Simulation summary

cubic Zn₄Se₃O (space group P4̄3m) by DFT (PBE) => ZnSe–ZnO mixing energy (F4̄3m endmembers as reference) 109.3 meV/atom